First-principles data

monoclinic IrSiTe in P21/c, no. 14, (010) face, thickness t = 6.3 Å by HSE06 → E_surf 1.46 J/m²
orthorhombic NiPdTe in Pnma, no. 62, (001) face, Te-terminated, with Pd beneath by r²SCAN → E_surf 1.10 J/m²
D019 Ti3Sn in P63/mmc, (10-10) surface, 5.1 Å film by r2SCAN+SOC (remark: doubtful: it includes the strain energy of another functional's geometry) → E_surf 1.64 J/m²
orthorhombic ZrVP in Pnma, no. 62, (001) face, Zr-terminated, with P beneath by r²SCAN → E_surf 2.39 J/m²
AgGaTeS in Cc, (20-1) surface by r2SCAN+rVV10 → E_surf 0.47 J/m²
beta1-Cu3Al in Fm-3m, (110) surface by r²SCAN → E_surf 1.59 J/m²
rhombohedral LaPaC2 in R-3m, no. 166, (10-17) face by r²SCAN → E_surf 1.02 J/m²
TiAl2 in Pmmn, (010) surface, 7.5 Å film by LDA (remark: doubtful: it includes the strain energy of another functional's geometry) → E_surf 1.81 J/m²
monoclinic BaIr2Si9 in C2/c, no. 15, (001) face, Si-terminated, with 2 Si beneath by r²SCAN → E_surf 1.36 J/m²
tetragonal ordered Hg0.5Cd0.5Te in P-4m2, no. 115, (100) face by r2SCAN+rVV10 → E_surf 0.31 J/m²
orthorhombic Sr2PdAuIn4 in Amm2, no. 38, (010) face, Sr2PdAuIn4-terminated, with Sr2PdAuIn4 beneath by r²SCAN → E_surf 0.88 J/m²
rhombohedral thallium hexafluoroarsenate (TlAsF6) in R-3, no. 148, (01-12) face by r2SCAN+rVV10 → E_surf 0.24 J/m²
hexagonal CsAg(NO3)F in P-6m2, no. 187, (10-13) face by r²SCAN → E_surf 0.22 J/m²
In2Se5 in I4/m, (100) surface, 3.6 Å film by PBEsol → E_surf 0.42 J/m²
wurtzite-derived Mg2PN3, (010) face by r²SCAN → E_surf 1.63 J/m²
chalcopyrite beryllium silicon nitride, (102) face by r²SCAN → E_surf 2.85 J/m²
Ag5Au4Zn2 in P2/m, (101) surface by r²SCAN → E_surf 0.94 J/m²
orthorhombic LaCu in Pnma, no. 62, (001) face, LaCu-terminated, with LaCu beneath by r²SCAN → E_surf 1.04 J/m²
orthorhombic Mn2B in Fddd, (010) surface, ending in Mn over Mn2B2 by r²SCAN → E_surf 2.59 J/m²
monoclinic LaReO4(CO3) in P21, no. 4, (10-1) face by r2SCAN+rVV10 → E_surf 0.52 J/m²
BaTa2O3(PO4)2 in R-3m, (11-20) surface, ending in half a plane of O over BaTa2O5P2 by r²SCAN → E_surf 1.25 J/m²
trigonal ordered In0.75Al0.25As in P3m1, no. 156, (11-20) face, thickness t = 10.5 Å by r²SCAN → E_surf 0.53 J/m²
trigonal Mn2Co3Al in P-3m1, no. 164, (01-11) face by r²SCAN → E_surf 2.19 J/m²
La4Bi2Te in I-42d, (101) surface by r²SCAN → E_surf 0.77 J/m²
tetragonal CaZnGa3 in I4mm, no. 107, (101) face by r²SCAN → E_surf 0.97 J/m²
trigonal Na2BaMnV2O8 in P-3, no. 147, (10-10) face by r2SCAN+U → E_surf 0.78 J/m²
monoclinic BaSr5O6 in C2/m, no. 12, (111) face, Sr2O2-terminated, with BaSrO2 beneath by r²SCAN → E_surf 0.90 J/m²
LiCu2PSe4 in I-4, (101) surface by r2SCAN+rVV10 (remark: may be polar) → E_surf 0.58 J/m²
tetragonal ordered TiCuGe0.5Si0.5 in I4mm, no. 107, (112) face by r²SCAN → E_surf 1.62 J/m²
orthorhombic WRu6Al5 in Cmmm, no. 65, (010) face, Ru2Al2-terminated, with WRu2Al beneath by r²SCAN → E_surf 2.42 J/m²
orthorhombic perovskite scandium chromite, (001) face, O-terminated, with 2 O and Sc beneath by r2SCAN+U → E_surf 2.05 J/m²
MgGeAs2 in I-42d, (110) surface by r²SCAN → E_surf 0.67 J/m²